r²SCAN with HSE06 band edges gives nitrogen on a lattice site (N<sub>Si</sub>) in open-framework Si (Si24) [Cmcm, No. 63] (site 8f at 0 0.03 0.09, in the growth that favours it most) a defect formation enthalpy with the Fermi energy at midgap of 3.56 eV.
r²SCAN+rVV10 with HSE06 band edges predicts that lithium on the zinc site (Li<sub>Zn</sub>) in Zn<sub>2</sub>SnSe<sub>4</sub> [I-4, No. 82] (site 2a at 0 0 0, in the growth that favours it most) has a defect formation enthalpy with the Fermi energy at midgap of 0.28 eV.
r²SCAN with HSE06 band edges gives oxygen on the nitrogen site (O<sub>N</sub>) in Sr<sub>2</sub>(CN<sub>2</sub>)Cl<sub>2</sub> [C2/m, No. 12] (in the growth that favours it most) (remark: further charges may be stable) a defect formation enthalpy with the Fermi energy at midgap of 1.60 eV.
r²SCAN+rVV10 with HSE06 band edges predicts that magnesium on the mercury site (Mg<sub>Hg</sub>) in Mg<sub>2</sub>HgTe<sub>3</sub> [Cc, No. 9] (in the growth that favours it most) has a defect formation enthalpy with the Fermi energy at midgap of -0.03 eV.
r²SCAN with HSE06 band edges predicts that magnesium on the arsenic site (Mg<sub>As</sub>) in AgMgAsO<sub>4</sub> [I-4, No. 82] (in equilibrium with the phases into which the crystal would decompose) (remark: further charges may be stable) has a defect formation enthalpy with the Fermi energy at midgap of 6.21 eV.
r²SCAN+rVV10 with HSE06 band edges gives magnesium on the aluminum site (Mg<sub>Al</sub>) in CuZn<sub>2</sub>AlTe<sub>4</sub> [I-42m, No. 121] (in the growth that favours it most) a defect formation enthalpy with the Fermi energy at midgap of -0.14 eV.
r²SCAN with HSE06 band edges gives aluminum on the zirconium site (Al<sub>Zr</sub>) in Sr<sub>2</sub>Zr<sub>3</sub>O<sub>8</sub> [C2/m, No. 12] (site 2a at 0 0 0, in the growth that favours it most) (remark: further charges may be stable) a defect formation enthalpy with the Fermi energy at midgap of 0.77 eV.
r²SCAN with HSE06 band edges predicts that a vacancy on the magnesium sublattice (V<sub>Mg</sub>) in Mg<sub>2</sub>SiO<sub>4</sub> [Cmc2<sub>1</sub>, No. 36] (site 4a at 0 0.36 0.17, in the growth that favours it most) has a defect formation enthalpy with the Fermi energy at midgap of -0.77 eV.
r²SCAN+rVV10 with HSE06 band edges predicts that fluorine on the tellurium site (F<sub>Te</sub>) in Zn<sub>3</sub>TeSe<sub>2</sub> [Cc, No. 9] (in the growth that favours it most) has a defect formation enthalpy with the Fermi energy at midgap of 1.49 eV.
r²SCAN with HSE06 band edges gives an oxygen self-interstitial (O<sub>i</sub>) in Pb<sub>5</sub>O<sub>4</sub>(SO<sub>4</sub>) [P2<sub>1</sub>/c, No. 14] (in the growth that favours it most) (remark: further charges may be stable) a defect formation enthalpy with the Fermi energy at midgap of 1.40 eV.
r²SCAN with HSE06 band edges gives a vacancy on the arsenic sublattice (V<sub>As</sub>) in ZnGeAsP [Cc, No. 9] (in the growth that favours it most) (remark: further charges may be stable) a defect formation enthalpy with the Fermi energy at midgap of 1.64 eV.
r²SCAN with HSE06 band edges gives fluorine on the oxygen site (F<sub>O</sub>) in hexagonal Y(OH)<sub>3</sub> (in the growth that favours it most) a defect formation enthalpy with the Fermi energy at midgap of 0.78 eV.